Task: estimate the r²SCAN result for hexagonal Li2O2 in P63/mmc.
Answer: unit cell volume (8 atoms) 63.68 Å³

Task: estimate the r²SCAN result for InAlAsP in P2221.
Answer: cell volume V 193.5 Å³ and number of atoms in the cell 8